## BaLaMn2S5 (space group No. 123)
HSE results
remark: other calculations of this phase find no net moment
magnetic moment per formula unit: 9.00 μB

## Fe3MoN4 (space group No. 221)
r²SCAN results
magnetic moment per formula unit: 0.00 μB

## Rb3YF6 (space group No. 163)
r²SCAN results
magnetic moment per formula unit: 0.00 μB

## MgZnSeS (space group No. 156)
r2SCAN+rVV10 results
magnetic moment per formula unit: 0.00 μB

## Ga2SiO3 (space group No. 1)
r²SCAN results
magnetic moment per formula unit: 0.00 μB

## Ti2AuAg (space group No. 25)
LDA results
remark: another spin order may be lower
magnetic moment per formula unit: 0.99 μB

## O3-type NaVS2
GGA-PBEsol results
magnetic moment per formula unit: 2.00 μB

## L10 AuNi
GGA-PBE results
magnetic moment per formula unit: 0.38 μB

## AlVO3 (space group No. 12)
HSE results
magnetic moment per formula unit: 2.0 μB

## Cs2PuO2(OH)2 (space group No. 2)
r²SCAN results
magnetic moment per formula unit: 4.00 μB

## Li2PuAu2Sb2 (space group R-3m)
r²SCAN results
magnetic moment per formula unit: 0.00 μB

## MnRh3In2 (space group Cmmm)
r²SCAN results
magnetic moment per formula unit: 4.72 μB

## CoIr (space group No. 194)
GGA-PBE results
remark: not the ground state
magnetic moment per formula unit: 1.69 μB

## Na2UF6 (space group Immm)
r2SCAN+U results
magnetic moment per formula unit: 0.00 μB

## LiCrVSe4 (space group No. 74)
r2SCAN+rVV10 results
magnetic moment per formula unit: 4.08 μB

## WMn2AlB4 (space group No. 47)
LDA results
remark: another spin order may be lower
magnetic moment per formula unit: 1.93 μB

## TlCuSb2Te4 (space group No. 36)
GGA-PBEsol results
magnetic moment per formula unit: 0.00 μB

## Heusler MnNi2Si
GGA-PBE results
magnetic moment per formula unit: 3.74 μB

## YPtSn (space group No. 62)
r²SCAN results
magnetic moment per formula unit: 0.00 μB

## NaReO4 (space group P6222)
GGA-PBE results
magnetic moment per formula unit: 0.00 μB

## L12 Pd3Cu
r²SCAN results
magnetic moment per formula unit: 0.00 μB

## RbRuO2F2 (space group No. 123)
r2SCAN+rVV10 results
magnetic moment per formula unit: 0.00 μB

## manganese disilicide (space group No. 180)
AM05 results
magnetic moment per formula unit: 1.00 μB

## NbSb2 (space group C2/m)
r²SCAN results
magnetic moment per formula unit: 0.00 μB

## TlFeBr3 (space group No. 71)
r²SCAN results
magnetic moment per formula unit: 0.00 μB

## LiNbO3-type manganese titanate
SCAN results
magnetic moment per formula unit: 0.00 μB

## FePd3Cu3Al (space group P-4m2)
GGA-PBE results
remark: another spin order may be lower
magnetic moment per formula unit: 3.6 μB

## LaRu3B2 (space group No. 191)
GGA-PBE results
magnetic moment per formula unit: 0.00 μB

## Sr2La6Cu3IrO16 (space group No. 12)
r2SCAN+U results
magnetic moment per formula unit: 2.00 μB

## Na2Mg3Mo4O16 (space group No. 1)
r²SCAN results
magnetic moment per formula unit: 0.00 μB

## Cr2V7O10 (space group P-1)
r2SCAN+U results
magnetic moment per formula unit: 0.00 μB

## cubic double perovskite strontium magnesium tungstate
r²SCAN results
magnetic moment per formula unit: 0.00 μB